Computed values

HISS gives Mg5PdIn (P4/mmm) a cell volume of 149.6 Å³ and a number of formula units Z of 1. PBE predicts that Li8S3O (Pm-3m) has a cell volume (Z = 1) of 162.2 Å³ and a volume per atom of 13.52 Å³.